First-principles data

We ran r2SCAN+rVV10 on C<sub>6</sub>H<sub>7</sub>N<sub>3</sub>O in No. 15 and found that its field gradient Vzz (O) is -14.1 ×10²¹ V/m², its field gradient's asymmetry (O) is 0.46, its quadrupole coupling size (O) is 8.71 MHz and its highest NQR line (O) is 2.52 MHz.
When ZrTl<sub>2</sub>Br<sub>4</sub>Cl<sub>2</sub> in No. 12 is calculated with r2SCAN+rVV10, the field gradient Vzz (Tl) is -3.79 ×10²¹ V/m², the field gradient's asymmetry (Tl) is 0.33, the field gradient Vzz (Zr) is -5.67 ×10²¹ V/m², the field gradient's asymmetry (Zr) is 0.16, the quadrupole coupling size (Zr) is 24.1 MHz and the highest NQR line (Zr) is 7.20 MHz.